Calculated properties

## defect chalcopyrite zinc aluminum selenide
r2SCAN results
⟨ħω_LO⟩: 37 meV

## zinc-blende copper monochloride
r2SCAN results
⟨ħω_LO⟩: 24 meV

## MoTeS [R3m]
r2SCAN+rVV10 and r2SCAN results
⟨ħω_LO⟩: 25 meV

## Lu2CaS4 [Pnma]
r2SCAN results
⟨ħω_LO⟩: 39 meV

## Fe2SeS3 [Pm]
r2SCAN results
⟨ħω_LO⟩: 48 meV